Simulation summary

Calculations on Bi2Te3SeCl8 (space group P1) with HSE06+D3 yield a unit-cell volume of 467.5 Å³ and a number of atoms in the cell of 14.

With MACE-MPA-0 (machine-learned potential), we obtain for Ca7Pd2Au2 (space group Imm2) a volume of the unit cell (Z = 2) of 623.3 Å³ and a volume per atom of 28.33 Å³.

Calculations on Ti4CN3 (space group P2/m, monoclinic) with PBEsol yield a cell volume of 75.70 Å³ and a number of formula units Z of 1.

With LDA, we obtain for BiTeS (space group P1, triclinic) a unit cell volume (6 atoms) of 180.8 Å³ and a volume per atom of 30.14 Å³.